HgPdAu6 (I4/mmm) was studied in MS0, where its cell volume V (Z = 2) equals 270.1 Å³.
PdNi2ZnSb4 (P2/m) was studied in MACE-MPA-0 (machine-learned potential), where its unit cell volume (Z = 1) equals 157.9 Å³.
P2-sodium cobalt oxide was studied in DFT-PBE, where its conventional cell volume equals 77.88 Å³ and its number of formula units Z equals 2.
Within DFT-PBEsol, MgTaOs2 (P4/mmm) is found to have a unit cell volume (4 atoms) of 61.19 Å³.
W2Ga5 (P4/mbm) was studied in DFT-PBEsol, where its unit cell volume equals 222.7 Å³ and its number of formula units Z equals 2.
Within r2SCAN+rVV10, lead diselenide (PbSe2) (I4/mcm) is found to have a volume of the unit cell (Z = 4) of 321.0 Å³ and a volume per atom of 26.75 Å³.
triniobium germanide (Nb3Ge) (Pm-3m) was studied in mBEEF, where its unit-cell volume (Z = 1) equals 67.04 Å³.
indium orthoniobate (InNbO4) (P2/c) was studied in DFT-PBEsol, where its volume of the conventional unit cell equals 144.5 Å³ and its number of atoms in the cell equals 12.
Within r2SCAN+rVV10, kyawthuite (bismuth antimonate) is found to have a unit cell volume of 309.4 Å³ and a number of atoms in the cell of 24.
Within rev-vdW-DF2, NaAlSi (P4/nmm) is found to have a volume of the conventional unit cell (6 atoms) of 123.8 Å³.
VNbC2 (P4/mmm) was studied in DFT-PBE, where its conventional cell volume equals 41.06 Å³ and its number of atoms in the cell equals 4.
Within r2SCAN+rVV10, chalcopyrite BeSiAs2 (I-42d) is found to have a unit-cell volume of 300.6 Å³ and a number of formula units Z of 4.
Within rVV10, Hf2S3Se (Pm) is found to have a unit cell volume of 141.3 Å³ and a number of atoms in the cell of 6.
LaRu2P2 (I4/mmm) was studied in MACE-MPA-0 (machine-learned potential), where its unit cell volume (10 atoms) equals 175.8 Å³ and its volume per atom equals 17.58 Å³.
monoclinic Cu2GeS3 (Cc) was studied in DFT-PBE, where its cell volume V equals 453.4 Å³, its number of formula units Z equals 4 and its volume per atom equals 18.89 Å³.
Within AM05, Li2TlPO4 (I-42m) is found to have a unit-cell volume of 201.3 Å³, a number of atoms in the cell of 16 and a volume per atom of 12.58 Å³.
Within SevenNet-l3i5 (machine-learned potential), SrBaTi2N4 (P4mm) is found to have a cell volume of 124.3 Å³ and a number of atoms in the cell of 8.
Within MACE-MPA-0 (machine-learned potential), Ta3Rh (Pm-3n) is found to have a volume of the unit cell of 135.5 Å³ and a number of atoms in the cell of 8.
Within DFT-r2SCAN, Zr2NbSe4 (C2/m) is found to have a conventional cell volume (Z = 2) of 312.2 Å³ and a volume per atom of 22.30 Å³.
Within PET-MAD-S 1.6 (machine-learned potential), Mg2AsF (R3m) is found to have a conventional cell volume (hexagonal axes, 12 atoms) of 220.6 Å³ and a volume per atom of 18.38 Å³.
Au3NbTe4 (P-43m) was studied in DFT-PBEsol, where its unit cell volume (8 atoms) equals 237.6 Å³.
Within HISS, Ca5NbO6 (C2/m) is found to have a unit cell volume of 313.4 Å³, a number of atoms in the cell of 24 and a volume per atom of 13.06 Å³.
Within DFT-PBEsol, YReCo4 (F-43m) is found to have a volume of the unit cell of 313.4 Å³ and a number of atoms in the cell of 24.
Within PET-OMat-S (machine-learned potential), CrMo2SiN2 (P4mm) is found to have a unit cell volume of 66.06 Å³, a number of atoms in the cell of 6 and a volume per atom of 11.01 Å³.